First-principles data

Formula, Symmetry, Method, Remark, Total spin moment [μB/formula unit]
rhodochrosite (manganese(II) carbonate), -, MS2, in its own antiferromagnetic order, 0.00
Mn2Ag2AlS6, C2/m, GGA-PBEsol, -, 5.00
BiTiO3Br, Pnma, HSE, -, 0.00
Ag2BeGeS4, I-4, r²SCAN, -, 0.00
BaCaSi, P63mc, r2SCAN+rVV10, -, 0.00
LiAgCuBr4, Imma, r2SCAN+U+rVV10, -, 0.00
TlFeCrF6, Cc, r2SCAN+U, -, 7.00
Tl3BiBr6, P21/c, GGA-PBE, -, 0.00
Co5Pd3, Pmm2, GGA-PBEsol, another spin order may be lower, 9.88
Y3Ni6Al2, Im-3m, r²SCAN, -, 0.00
La2NiHfO6, P21/c, r2SCAN+U+rVV10, -, 0.00
Tl2Sc6Sb3Te6, R-3, r²SCAN, -, 0.00
Zr3Re2In, P4/mmm, r²SCAN, -, 0.00
YMn2H6, F-43m, r²SCAN, -, 0.00
Mn3FeCo2Ni6, Pmm2, r²SCAN, doubtful: it relaxed to a cell whose proportions differ from the given one's by over 8%; another spin order may be lower, 21.83
RbVI3, P63/mmc, HSE, not the ground state, 3.0
Co9NiH2, R-3m, r²SCAN, the magnetic order is undecided, 16.34
K5As2, R-3m, r2SCAN+rVV10, -, 0.00
CaMgO2, R-3m, r2SCAN+rVV10, -, 0.00
SrPrAl3O7, Cmm2, r²SCAN, 4f moments left out, 0.00
AuCrS2, P-3m1, GGA-PBE, another spin order may be lower, 3.00
MnIrGa2, P4/mmm, GGA-PBEsol, another spin order may be lower, 2.30
W2Rh3Co3, Amm2, WC, other calculations of this phase find no net moment, 1.23
CoNiInSb, Pmma, HSE, another spin order may be lower, 1.46
CuAl2Cr3Se8, R3m, r²SCAN, -, 0.00
ScPt7, I4/mmm, r²SCAN, -, 0.00
mercury(I) tungstate, Pc, HSE, -, 0.00
Li2SrAl2O2N2, P42/m, r2SCAN+rVV10, -, 0.00
Cs2Ta3SnSb4, R-3m, r2SCAN+rVV10, -, 0.00
CaThSe2, R3m, r²SCAN, -, 0.00
tin monophosphide, P63/mmc, optB86b-vdW, -, 0.00
SrLaPt2P2, P-6m2, r²SCAN, -, 0.00